Calculated properties

U3Ni3Sn4 (I-43d) / r2SCAN / total magnetic moment per formula unit: 0.00 μB
orthorhombic AlCu2Ni5 (#55) / r2SCAN / magnetic moment: 1.16 μB/formula unit
tetragonal diiron arsenide (Fe2As) (#129) / RPBE (remark: in its own antiferromagnetic order) / magnetic moment per formula unit: 0.00 μB
tetragonal MgMoSc (#129) / LDA / net moment per formula unit: 0.00 μB
orthorhombic AuMn3Zn2 (#65) / WC (remark: another spin order may be lower) / magnetic moment per formula unit: 9.73 μB
FePO3 (R3m) / LAK / total magnetic moment per formula unit: 0.00 μB
triclinic Al7As7Ga6MoSb6Se (#1) / r2SCAN+rVV10 (remark: the magnetic order is undecided) / magnetic moment: 0.00 μB/formula unit
Heusler Co2FeGe (Fm-3m) / PBE+D3 / net magnetic moment: 5.55 μB per formula unit
monoclinic CrN4Ti3 (#12) / optB86b-vdW (remark: another spin order may be lower) / net magnetic moment: 1.03 μB/formula unit
tetragonal Au2Hf2O5 (#127) / r2SCAN / net magnetic moment: 0.00 μB per formula unit
orthorhombic Ba3BrEu2O5 (#47) / r2SCAN+rVV10 (remark: the magnetic order is undecided) / net moment: 0.00 μB/formula unit
tetragonal Rh2YZn (#123) / r2SCAN / total spin moment per formula unit: 0.00 μB